When B2NP (Amm2) (-3% uniaxial strain along [100]) is calculated with PBE+D3(BJ), the distance from phosphorus to the furthest atom in its first coordination sphere is 2.019 Å and the average lateral strain is 0.478 %.

When In₂PSb (Cm, #8) (-1% biaxial strain parallel to (001)) is calculated with LDA, the distance from phosphorus to the furthest atom in its first coordination sphere is 2.770 Å and the ε⊥ (normal to the (001) plane) is 1.056 %.